| Formula | Symmetry | System | Theory | Remark | Result |
|---|---|---|---|---|---|
| Ta₂Al | I4/mmm | - | HSEsol+SOC | - | lowest optical phonon frequency at Γ (imaginary shown as negative) 147.0 cm-1 |
| Mg₃RuIr₂Sn₃ | P6̄2m | - | r2SCAN | - | bulk modulus K 127 GPa |
| VCuZn₂ | P4/mmm | - | LDA | not the ground state | net magnetization 0.0 μB/atom |
| Ti₂V₂Mo₃ | C2/m | - | r2SCAN | - | C46 8.5 GPa |
| Co₄Al₃Si | P4/mmm | - | r2SCAN | - | intensity reflection coefficient at 450 nm 39 %; intensity reflection coefficient at 550 nm 44 %; intensity reflection coefficient at 633 nm 43 %; intensity reflection coefficient at 650 nm 43 % |
| Sn₃(PO₄)F₃ | R3 | - | r2SCAN | signs depend on the cell's orientation | r51 Pockels coefficient -3.64 pm/V; r11 Pockels coefficient 3.09 pm/V; r33 Pockels coefficient -3.05 pm/V; r41 Pockels coefficient -2.66 pm/V; r13 Pockels coefficient 1.40 pm/V; r22 Pockels coefficient -1.28 pm/V |
| LiB₆C | Amm2 | T/K = 300 | r2SCAN | - | lattice component of thermal conductivity (κl) 55 W/m·K; isotopically pure lattice thermal conductivity 60 W/m·K; phonon thermal conductivity κph in grains of size 100 nm 19 W/m·K; lattice thermal diffusivity 22 mm²/s; heat capacity at constant volume (Cv) 2.54 MJ/(m³ K); heat-capacity-weighted anharmonic linewidth-to-frequency ratio in percent 0.61 |
| amorphous Ti37Ta33Nb30 oxide | - | - | r²SCAN+rVV10 | a learned potential made the glass; this method failed its lab check; its conductivities tend to be low | κAF(300 K) 0.801 W/m·K; thermal diffusivity at 300 K 0.349 mm²/s |